Simulation summary

GW (G0W0 from LDA) run on villiaumite (NaF), (001) in-plane biaxial strain of -0.8% finished: computed direct band gap = 11.17 eV [measured: unstrained NaF (NaCl structure, Fm-3m): band gap 11.6 eV]